Simulation summary

formula  space group  case  method  DFT (RPBE) adsorption energy for O* [eV]
ZrNiIr  P63/mmc, no. 194  (11-20) surface  RPBE  -1.85